crystal	symmetry	functional	valence band complexity factor N_v*K* from HSE06	hole mass m_h along the lowest-mass direction with the HSE06 hybrid functional [m0]	maximum effective mass of holes over all directions with the HSE06 hybrid functional [m0]	minimum vertical separation between the two highest valence bands near the VBM (HSE06) [eV]	assured N_v*K* for holes (HSE06)	assured hole density-of-states effective mass (HSE06) [m0]
lithium thallium sulfide (LiTlS)	R-3m, no. 166	HSE06	1.6	0.21	1.21	1.38	1.6	0.66